First-principles data

Q: What does DFT-PBEsol give for a neutral scandium vacancy (site 2 of 2) in Sc$_{3}$FeC$_{3}$ [Cmcm] (28-atom cell) (remark: doubtful: the cells may be in different spin or electronic states, so their differences needn't come from the stated change)?
A: The spin polarization near the Fermi level is 0.43 %, the net spin magnetic moment per cell is 0.576 Bohr magnetons and the max. atomic spin moment m$_{s}$ is 0.385 Bohr magnetons.

Q: What does TASK give for platinum on the gold site in A15 V$_{3}$Au [Pm$\bar{3}$n] (1 in 8)?
A: The spin polarization near the Fermi level is 15.95 % and the max. atomic spin moment m$_{s}$ is 1.124 Bohr magnetons.